{"formula": "Zn₄InSe₅", "sg": "R3m", "xc": "r2SCAN+rVV10", "cell volume V (hexagonal axes) [Å³]": 727.2, "number of atoms in the cell": 30}
{"formula": "ZnSiO₃", "sg": "C2/m", "xc": "revPBE", "cell volume (Z = 4) [Å³]": 200.1}
{"formula": "W6RuPt", "sg": "P4/mmm", "xc": "MACE-MPA-0 (machine-learned potential)", "unit cell volume [Å³]": 125.1, "number of atoms in the cell": 8, "volume per atom [Å³]": 15.64}
{"formula": "Sr(NO3)2", "sg": "Pa-3", "xc": "MS2", "conventional cell volume [Å³]": 473.4, "number of formula units Z": 4, "volume per atom [Å³]": 13.15}
{"formula": "Ga6PAs5", "sg": "R3", "xc": "r²SCAN", "cell volume V (hexagonal axes, Z = 3) [Å³]": 802.7}
{"formula": "InAlO3", "sg": "R32", "xc": "MACE-MPA-0 (machine-learned potential)", "unit cell volume (hexagonal axes) [Å³]": 325.4, "number of formula units Z": 6}
{"formula": "Fe3O4", "sg": "Pm", "xc": "r2SCAN+U", "cell volume V [Å³]": 153.4, "number of formula units Z": 2}
{"formula": "Nb₂WAl₁₂", "sg": "Cm", "xc": "GGA-PBEsol", "cell volume (Z = 2) [Å³]": 493.9}
{"formula": "YPtSn₂", "sg": "P4/mmm", "xc": "GGA-PBE", "volume of the unit cell (4 atoms) [Å³]": 90.44}
{"formula": "Fe₄Al₃Si", "sg": "P4/mmm", "xc": "GGA-PBEsol", "unit cell volume (Z = 1) [Å³]": 89.17}
{"formula": "BaPdCuSi", "sg": "R3m", "xc": "GGA-PBEsol", "conventional cell volume (hexagonal axes) [Å³]": 258.0, "number of formula units Z": 3}
{"formula": "Po6Bi2As4Se3", "sg": "C2/m", "xc": "r2SCAN+D3(BJ)", "unit cell volume (Z = 2) [Å³]": 914.5}